{"formula": "rhombohedral AlNi6", "sg": "R-3", "xc": "r²SCAN", "unit cell volume (hexagonal axes) [Å³]": 228.8, "number of formula units Z": 3}
{"formula": "vanadium dioxide(R)", "xc": "r²SCAN", "unit cell volume (6 atoms) [Å³]": 58.33}
{"formula": "hexagonal CuAgBa2P2", "sg": "P-6m2", "xc": "GGA-PBEsol", "unit cell volume (Z = 1) [Å³]": 143.1}
{"formula": "chalcopyrite silver aluminum sulfide", "sg": "I-42d", "xc": "r²SCAN", "unit cell volume [Å³]": 339.7, "number of atoms in the cell": 16}
{"formula": "Ta2Al3Ti2", "sg": "R-3m", "xc": "r2SCAN+SOC", "unit cell volume (hexagonal axes) [Å³]": 344.4, "number of formula units Z": 3, "volume per atom [Å³]": 16.40}
{"formula": "tetragonal GaZn3Au4Ca2", "sg": "P-4m2", "xc": "GGA-PBEsol", "unit cell volume [Å³]": 195.5, "number of formula units Z": 1}
{"formula": "trigonal TaHf2C2N", "sg": "P-3m1", "xc": "GGA-PBE", "unit cell volume [Å³]": 71.27, "number of formula units Z": 1, "volume per atom [Å³]": 11.88}
{"formula": "α-gallium germanium telluride", "xc": "DFT-LDA", "unit cell volume (hexagonal axes) [Å³]": 474.9, "number of formula units Z": 6}
{"formula": "cubic InCuAu2", "sg": "Fm-3m", "xc": "r²SCAN", "unit cell volume (16 atoms) [Å³]": 272.5}
{"formula": "tetragonal BeZnCd2Te4", "sg": "I-42m", "xc": "HSE06+D3", "unit cell volume (16 atoms) [Å³]": 456.8, "volume per atom [Å³]": 28.55}
{"formula": "rock-salt indium arsenide", "xc": "HSE", "unit cell volume (Z = 4) [Å³]": 181.6}
{"formula": "CaCu5-type Cu5Sr", "xc": "PET-OMAD-S (machine-learned potential)", "unit cell volume (Z = 1) [Å³]": 91.82}